With r2SCAN, we obtain for rhombohedral TiVC₂ in R3̄m a volume of the unit cell (hexagonal axes) of 113.6 Å³ and a number of formula units Z of 3.
Calculations on trigonal In₂AlP₃ in P3m1 with GFN1-xTB (tight binding) yield a cell volume V (Z = 1) of 147.7 Å³.
Calculations on monoclinic Pt₄ZrSTe₉ in Cm with rVV10 yield a unit-cell volume (30 atoms) of 806.8 Å³.
Calculations on rock-salt GeSe in Fm3̄m with LDA yield a volume of the conventional unit cell (Z = 4) of 167.9 Å³.